Computed values

When La₃Co₂Ni₄ in C2/m is calculated with PBEsol+DMFT, the electronic heat capacity coefficient γ is 31.230 mJ/(mol K²). We ran PBEsol+DMFT on Nb₄W₅ in I4/mmm and found that its electronic heat capacity coefficient γ is 12.249 mJ/(mol K²).